Simulation summary

At the DFT-r2SCAN level, a sheet of CrOCl (-1% uniaxial strain in its plane, at right angles to a shortest lattice vector) shows a transverse in-plane strain ε_trans of 0.165 %.